| Crystal | Space group | System | experiment | Functional | Remark | CBM effective mass [m_e] |
|---|---|---|---|---|---|---|
| PbZn4S3Se2 | C2/m, No. 12 | - | - | HSE | - | 0.20 |
| Ca3TeO6 | P21/c | - | - | r²SCAN | - | 0.62 |
| CO2 | C2/c, No. 15 | at 1.5 GPa | - | EV93 | - | 0.72 |
| KTmS2 | R-3m, No. 166 | - | - | r²SCAN | - | 0.55 |
| LiLa2AuO2Te2 | P-4m2, No. 115 | - | - | r²SCAN | doubtful: two programs disagree under PBEsol | 3.02 |
| YTlSTe | R3m, No. 160 | - | - | N12-SX | doubtful | 1.26 |
| BaMgS2O8 | R-3, No. 148 | - | - | MN12-L | - | 0.48 |
| RbBaScSi3O9 | P2_1/c, No. 14 | - | - | r²SCAN | - | 0.54 |
| Ge7S2SeTe4 | R3m, No. 160 | +0.8% biaxial strain in the (0001) plane | - | r²SCAN | - | 0.22 |
| Cs2PaAt6 | Fm-3m | - | - | r2SCAN+rVV10 | - | 7.00 |
| Ag2CdSiTe2Se2 | C2, No. 5 | - | - | r2SCAN+rVV10 | - | 0.13 |
| KNdTe2 | R-3m, No. 166 | - | - | r2SCAN+rVV10 | - | 0.48 |
| chalcopyrite MgGeP2 | - | +3% biaxial strain in the (001) plane | - | MGGAC | - | 0.37 |
| Li2YBiTe4 | P2/m | - | - | v2-sregTM | doubtful | 0.29 |
| half-Heusler TiIrSb | - | - | - | AK13 | - | 0.69 |
| RaSrMgWO6 | F-43m, No. 216 | - | - | r²SCAN | - | 1.20 |
| Rb2Bi2Ga2O7 | P-3m1, No. 164 | - | - | r²SCAN | - | 0.81 |
| Tl3Bi2SbSe6 | C2/m, No. 12 | - | - | r2SCAN+rVV10 | - | 0.13 |
| SrZnSSe | R3m, No. 160 | - | - | GGA-PBEsol | - | 0.15 |
| Li3FeO2F2 | P2/c, No. 13 | - | - | r2SCAN+U | - | 7.60 |
| wurtzite InN | P63mc | - | electron mass = 0.07 m_e (wurtzite) | HSE06 with spin–orbit coupling | - | 0.07 |
| Ba2CaB6O12 | R-3c, No. 167 | - | - | r²SCAN | - | 0.57 |
| Sr3Mn2TaO9 | P-3m1 | - | - | r2SCAN+U | - | 0.99 |
| beta-cristobalite SiO2 | I-42d, No. 122 | +1.2% biaxial strain in the (100) plane | SiO2 (amorphous): electron mass = 0.5 m_e (film, tunnelling effective mass, thermally grown thin oxide, Fowler-Nordheim tunnelling) | GGA-PBEsol | - | 0.55 |
| CdIn2SiO6 | R3, No. 146 | +4.5% uniaxial strain along [0001], other dimensions held | - | GGA-PBEsol | - | 0.17 |
| Cs3InP2 | Ibam, No. 72 | - | - | r2SCAN+D4+SOC | - | 0.24 |
| Cd2HgZn3O6 | P3m1 | - | - | HSE | - | 0.16 |
| Sr3Cr2O8 | P-1, No. 2 | - | - | r2SCAN+U | - | 7.30 |
| HfSiO4 | I41/amd | -0.5% uniaxial strain along [001] | - | AM05 | doubtful | 2.98 |
| AcGaWO6 | P312 | - | - | r²SCAN | - | 1.00 |
| monoclinic Cu2SiS3 | - | +1.5% biaxial strain in the (001) plane | - | r2SCAN+D3(BJ)-ATM | - | 0.26 |
| Ba2La2O5 | P21/c | +1.5% biaxial strain in the (001) plane | - | r²SCAN | doubtful | 1.97 |